Computed values

formula & symmetry & case & theory & result \\
\hline
Mg$_2$TeS & I-42d & at 300 K & r2SCAN+rVV10 & frequency below which heat is carried in 100 nm grains (50%) 50 cm-1; frequency below which heat is carried in 100 nm grains (90%) 144 cm-1 \\
ZnSnSbAs & Cc & at 300 K & r2SCAN+rVV10 & frequency below which heat is carried in 100 nm grains (50%) 53 cm-1; frequency below which heat is carried in 100 nm grains (90%) 111 cm-1 \\
Mg$_3$CdS$_4$ & P-43m & at 300 K & r²SCAN & frequency below which heat is carried in 100 nm grains (50%) 101 cm-1; frequency below which heat is carried in 100 nm grains (90%) 188 cm-1 \\
Rb$_2$Zr(IO$_3$)$_6$ & R-3 & at 300 K & r²SCAN & frequency below which heat is carried in 100 nm grains (50%) 39 cm-1; frequency below which heat is carried in 100 nm grains (90%) 246 cm-1 \\
Mg$_2$TaMoO$_6$ & R3 & at 300 K & r2SCAN+U & frequency below which heat is carried in 100 nm grains (50%) 86 cm-1; frequency below which heat is carried in 100 nm grains (90%) 233 cm-1 \\
BiGaAlSe$_4$ & P4/nnc & at 600 K & r2SCAN+rVV10 & frequency below which heat is carried in 100 nm grains (50%) 36 cm-1; frequency below which heat is carried in 100 nm grains (90%) 154 cm-1 \\
ZrP$_2$S$_7$ & Fddd & at 600 K & r2SCAN+rVV10 & frequency below which heat is carried in 100 nm grains (50%) 40 cm-1; frequency below which heat is carried in 100 nm grains (90%) 132 cm-1 \\
Lu$_2$MgS$_4$ thiospinel & - & at 600 K & r²SCAN & frequency below which heat is carried in 100 nm grains (50%) 49 cm-1; frequency below which heat is carried in 100 nm grains (90%) 96 cm-1 \\
Ti$_2$VO$_6$ & Pnnm & at 300 K & r2SCAN+U & frequency below which heat is carried in 100 nm grains (50%) 96 cm-1; frequency below which heat is carried in 100 nm grains (90%) 284 cm-1 \\
BiCuSnS$_4$ & Imma & at 300 K & r²SCAN & frequency below which heat is carried in 100 nm grains (50%) 35 cm-1; frequency below which heat is carried in 100 nm grains (90%) 171 cm-1 \\
CaYAsSe & R3m & at 300 K & r2SCAN+rVV10 & frequency below which heat is carried in 100 nm grains (50%) 92 cm-1; frequency below which heat is carried in 100 nm grains (90%) 151 cm-1 \\
Gd$_3$(BO$_3$)$_2$F$_3$ & C2/c & at 300 K & r²SCAN & frequency below which heat is carried in 100 nm grains (50%) 59 cm-1; frequency below which heat is carried in 100 nm grains (90%) 285 cm-1 \\
KZr2(PO4)3 & R-3c & at 300 K & r²SCAN & frequency below which heat is carried in 100 nm grains (50%) 109 cm-1 \\
YAu2(SO4)4 & C2/m & at 300 K & r²SCAN & frequency below which heat is carried in 100 nm grains (50%) 53 cm-1; frequency below which heat is carried in 100 nm grains (90%) 303 cm-1 \\
Gd3CdAlS7 & P63 & at 300 K & r²SCAN & frequency below which heat is carried in 100 nm grains (50%) 38 cm-1; frequency below which heat is carried in 100 nm grains (90%) 109 cm-1 \\
Sr$_6$SeS$_5$ & C2/m & at 600 K & r2SCAN+rVV10 & frequency below which heat is carried in 100 nm grains (50%) 69 cm-1; frequency below which heat is carried in 100 nm grains (90%) 131 cm-1 \\